Compound & Space group & Method & Remark & Result \\
\hline
Ag16Hg7TiSn8Se8S24 & Cm & r2SCAN+rVV10 & the magnetic order is undecided & magnetic moment 0.97 μB/formula unit \\
trigonal LaLu$_2$TiO$_6$ & P3m1, trigonal & PBEsol & another spin order may be lower & net moment per formula unit 1.0 μB \\
orthorhombic Mg$_2$SiO$_4$ & Fddd, orthorhombic & r2SCAN & - & magnetic moment 0.00 μB/formula unit \\
monoclinic CaY$_6$ThC$_{10}$ & Pm, monoclinic & PBEsol & - & magnetic moment 0.00 μB/formula unit \\
tetragonal TiW$_8$Bi & P4/nmm, tetragonal & r2SCAN & - & total magnetic moment per formula unit 0.00 μB \\
Tl3PmSe3 & P21/m & r2SCAN+rVV10 & 4f moments left out & magnetic moment 0.00 μB per formula unit \\
Ni$_2$DyP$_2$ & I4/mmm, #139 & PBEsol & 4f moments left out & total magnetic moment per formula unit 0.00 μB \\
orthorhombic VRhSi & Pnma, orthorhombic & r2SCAN & - & M$_{tot}$ per f.u. 0.00 μ_B \\
Li2MgSi4Se2S2 & P-3m1 & r2SCAN+rVV10 & - & magnetic moment 0.00 μB per formula unit \\
rhombohedral Ca$_3$GeS$_4$ & R3m, rhombohedral & HSE06 & - & net magnetic moment 0.00 μB/formula unit \\
monoclinic La$_{15}$Ni$_8$O$_{32}$ & Cm, monoclinic & r2SCAN+U & the magnetic order is undecided & net magnetic moment 13.00 μB/formula unit \\
rhombohedral TlY$_2$Te$_4$ & R$\bar{3}$m, rhombohedral & vdW-DF-cx & - & magnetic moment 0.00 μB per formula unit \\
tetragonal BaNiSn$_2$Sb & I4mm, tetragonal & r2SCAN & - & magnetic moment 0.00 μB per formula unit \\
tetragonal FeCo$_5$Ga$_2$ & I4/mmm, tetragonal & PBEsol & - & total magnetic moment 8.91 μB per formula unit \\
Zn2Sc2S5 & R-3m & r2SCAN+rVV10 & - & total magnetic moment 0.00 μB/formula unit \\
rhombohedral Ca$_2$MgCo$_9$ & R3m, rhombohedral & PBE & another spin order may be lower & magnetic moment per formula unit 13.39 μB \\